{"formula": "monoclinic RbTlMn2Br6", "sg": "C2/c", "xc": "r²SCAN+U+rVV10", "Mn 3d-band center vs. VBM (occupied states) [eV]": -3.53, "4p orbital population per Br atom (occupied states)": 5.6, "Br 4p-band center vs. VBM (occupied states) [eV]": -2.14}
{"formula": "cubic FeHfTe", "sg": "F-43m", "xc": "HSE06", "calculated direct gap Eg^dir [eV]": 2.26, "calculated band gap including spin-orbit coupling [eV]": 1.79}
{"formula": "monoclinic Sr2ZnPbTe4", "sg": "P2/m", "xc": "r²SCAN", "lowest Γ-point phonon frequency excluding acoustic modes (imaginary reported as negative) [cm⁻¹]": -66.81}
{"formula": "NaTlNpF6", "sg": "P-31c", "xc": "r²SCAN+U", "E_hull [meV atom⁻¹]": 66, "theoretical density [g/cm³]": 5.32}
{"formula": "triclinic C8H18Br4Si2", "sg": "P-1", "xc": "r²SCAN+rVV10 shifted to the HSE06 gap", "absorption threshold for vertical transitions at α = 1 μm⁻¹ [eV]": 5.00, "calculated offset of the absorption onset above the band gap [eV]": 0.03, "absorption threshold for vertical transitions at α = 10 μm⁻¹ [eV]": 6.12, "optical absorption coefficient for vertical transitions at a wavelength of 589 nm [per μm]": 0.00, "ideal solar cell efficiency for a 0.5 μm thick absorber with direct absorption only [%]": 0.0}
{"formula": "monoclinic AuRu2O3F6", "sg": "Cm", "xc": "r²SCAN shifted to the HSE06 gap", "calculated offset of the absorption onset above the band gap [eV]": 0.23, "absorption threshold for vertical transitions at α = 10 μm⁻¹ [eV]": 2.23, "optical absorption coefficient for vertical transitions at a wavelength of 589 nm [per μm]": 0.00, "ideal solar cell efficiency for a 0.5 μm thick absorber with direct absorption only [%]": 17.3}
{"formula": "triclinic Sr5La3Mn4W4O24", "sg": "P1", "xc": "HSE06", "maximum magnitude of the atomic-sphere moment μ(Mn) [Bohr magnetons]": 4.20, "maximum magnitude of the atomic-sphere moment μ(W) [Bohr magnetons]": 0.36}
{"formula": "tetragonal SnS2", "sg": "I-42d", "case": "Sb_{Sn}, 1 of 10 replaced", "xc": "PET-OMat-S (machine-learned potential)", "ΔE_sub [eV]": 1.33}
{"formula": "tetragonal CaCo2SiSb", "sg": "I4mm", "case": "biaxial ε∥ = -1.2%, (001) plane", "xc": "HSE06", "lowest Γ-point phonon frequency excluding acoustic modes (imaginary reported as negative) [cm⁻¹]": 170.3}
{"formula": "GaThO", "sg": "R-3m", "xc": "PBEsol", "remark": "the magnetic order is undecided", "net magnetization [μB/atom]": 0.08}
{"formula": "Sc3HfZr2Ni6", "sg": "C2/m", "case": "-1% biaxial strain in the (001) plane", "xc": "HISS", "V/N [Å³ per atom]": 15.8}
{"formula": "Ba2InBiSb", "sg": "P21/m", "xc": "r²SCAN+rVV10", "⟨V_Bader⟩(Ba) [Å^3]": 31.4, "⟨V_Bader⟩(In) [Å^3]": 28.9, "⟨V_Bader⟩(Bi) [Å^3]": 49.8, "⟨V_Bader⟩(Sb) [Å^3]": 54.5}
{"formula": "Ni8Cu2Au", "sg": "C2/m", "xc": "PET-OMat-S (machine-learned potential)", "isotropic aggregate VS [km/s]": 2.571, "Debye characteristic temperature from elastic data [K]": 379.4}
{"formula": "trigonal BaCa(SO4)2", "sg": "P-3m1", "xc": "r²SCAN", "magnitude of e²qQ/h at the Ca site [MHz]": 2.24, "highest NQR transition frequency for Ca [MHz]": 0.481, "principal EFG component Vzz at the S site [×10²¹ V/m²]": -0.99, "EFG asymmetry parameter η at the S site": 0.00, "magnitude of e²qQ/h at the S site [MHz]": 1.66, "highest NQR transition frequency for S [MHz]": 0.829}
{"formula": "orthorhombic Sr2CaMgCl8", "sg": "Pmmm", "xc": "LDA", "remark": "doubtful: it includes the strain energy of another functional's geometry", "configurational energy (Immm ordering taken as zero) [meV atom⁻¹]": 8.858}
{"formula": "rock-salt SnSe", "case": "uniaxial [111] strain of -4.5%, laterally clamped", "xc": "r²SCAN", "remark": "without LO-TO splitting", "highest Γ-point phonon frequency [cm⁻¹]": 49}
{"formula": "interstitial H at the NiSi0.5Ge0.5(010)/Si0.5Ge0.5(001) interface", "case": "1.62×10¹⁴ cm⁻²", "xc": "HSE06", "remark": "another sort of site lies lower; a nearly equal site gives another shift; an idealized interface; the same calculation in r2SCAN failed its lab check", "E(solute at interface) − E(solute in bulk Si0.5Ge0.5) [eV]": -1.27, "E(solute at interface) − E(solute in bulk NiSi0.5Ge0.5) [eV]": -0.41, "ΔE for solute transfer (bulk Si0.5Ge0.5 → bulk NiSi0.5Ge0.5) [eV]": -0.86, "ΔφBn, doped minus clean interface [eV]": 0.04}
{"formula": "trigonal CmCuZnAs2", "sg": "P3m1", "xc": "r²SCAN", "local magnetic moment on Cm [Bohr magnetons]": 6.75}
{"formula": "cubic LiLuNiGe", "sg": "F-43m", "xc": "PET-OMat-S (machine-learned potential)", "shear modulus (VRH average) [GPa]": 53.89, "Hill-averaged Young's modulus [GPa]": 135.6, "elastic tensor component C11 [GPa]": 155.4, "elastic tensor component C12 [GPa]": 62.25, "elastic tensor component C44 [GPa]": 59.39, "Poisson's ratio (Voigt–Reuss–Hill average)": 0.258}
{"formula": "trigonal Sn3SeS5", "sg": "P3m1", "case": "+1.5% biaxial (0001) strain at constant perpendicular cell length", "xc": "evGW0@r²SCAN", "calculated direct band gap [eV]": 2.279}
{"formula": "rhombohedral Bi2TeI", "sg": "R-3m", "xc": "HSE06 + SOC", "intrinsic Seebeck coefficient along the a axis at 600 K [μV K⁻¹]": 11, "intrinsic Seebeck coefficient along the a axis at 900 K [μV K⁻¹]": 13}
{"formula": "IrPd5Al6", "sg": "Immm", "xc": "r²SCAN", "elastic modulus c11 [GPa]": 287, "elastic modulus c12 [GPa]": 163, "elastic modulus c13 [GPa]": 92.3, "elastic modulus c22 [GPa]": 214, "elastic modulus c23 [GPa]": 164, "elastic modulus c33 [GPa]": 286}
{"formula": "AlN/In0.125Al0.75Ga0.125N heterojunction on In0.0625Al0.9375N(0001)", "xc": "HSE06 + SOC", "conduction-band offset (In0.125Al0.75Ga0.125N minus AlN) [eV]": -0.972, "calculated band gap of AlN [eV]": 5.447, "calculated band gap of In0.125Al0.75Ga0.125N [eV]": 4.122}
{"formula": "LaCu3Te3", "sg": "R-3", "xc": "r²SCAN+rVV10 and r²SCAN", "frequency of the most intense IR-active phonon [cm⁻¹]": 134, "maximum IR mode intensity [km/mol]": 367, "IR intensity summed over all modes [km/mol]": 928, "maximum polar LO phonon wavenumber [cm⁻¹]": 183}